Computed values

| Crystal | Symmetry | Method | Remark | Result |
|---|---|---|---|---|
| Sb₂Se | C2/m, No. 12 | MACE-MPA-0 (machine-learned potential) | doubtful: it relaxed to a cell whose proportions differ from the given one's by over 8% | volume of the conventional unit cell (24 atoms) 833.2 Å³ |
| Mg₂CoCu₃ | R3̄m, No. 166 | optB86b-vdW | - | unit cell volume (hexagonal axes) 248.5 Å³; number of atoms in the cell 18 |
| SrBaCu₂As₂ | P3̄m1, No. 164 | r²SCAN+SOC | - | unit cell volume 142.0 Å³; number of formula units Z 1; volume per atom 23.66 Å³ |
| Zn₂N | P3̄m1, No. 164 | r²SCAN | - | unit cell volume (Z = 3) 114.5 Å³ |
| Y3Li4Ge4 | Immm | PET-OMat-S (machine-learned potential) | - | cell volume V 415.0 Å³; number of formula units Z 2 |
| In₄GaAs₃Sb₂ | Cm, No. 8 | GGA-PBEsol | - | unit cell volume 587.5 Å³; number of formula units Z 2 |
| thortveitite-type indium disilicate | - | LDA | - | unit cell volume 258.3 Å³; number of atoms in the cell 22 |
| Cu₇Al | Fm3̄m, No. 225 | vdW-DF3-opt1 | - | unit cell volume (Z = 4) 373.1 Å³; volume per atom 11.66 Å³ |